First-principles data

Ba2SrNiNb2O9 (P-3m1); r2SCAN; cell volume 199.2 Å³; number of formula units Z 1
Sn2MgCdCu4S8 (P-42m); PBEsol; cell volume V 327.6 Å³; number of formula units Z 1; volume per atom 20.47 Å³
Zr5Ge (P-62m); r²SCAN+rVV10; conventional cell volume (Z = 1) 128.9 Å³
GeTeSe (I212121); r²SCAN+rVV10; unit cell volume (Z = 4) 372.4 Å³; volume per atom 31.03 Å³
A15 V3Si (Pm-3n); AM05; unit-cell volume 100.2 Å³; number of atoms in the cell 8
C3H20N4Se10 (Fmm2); rVV10; unit cell volume (Z = 4) 2321 Å³
Fe2KSe3 (Cmcm); r2SCAN; unit cell volume 625.0 Å³; number of formula units Z 4
Al3CoRh2Ti3 (P-62m); r²SCAN+rVV10; conventional cell volume 130.2 Å³; number of formula units Z 1; volume per atom 14.47 Å³
ZrSSe (C2/m); PBE+D3(BJ); cell volume V (12 atoms) 277.9 Å³; volume per atom 23.16 Å³
Mg2SbI (I-42d); r²SCAN+rVV10; volume of the unit cell 568.6 Å³; number of atoms in the cell 16
Ni13Nd3B2 (P6/mmm); HSE06+D3; volume of the conventional unit cell (Z = 1) 226.4 Å³; volume per atom 12.58 Å³
Cu2As (P4/nmm); r2SCAN; volume of the unit cell 83.86 Å³; number of atoms in the cell 6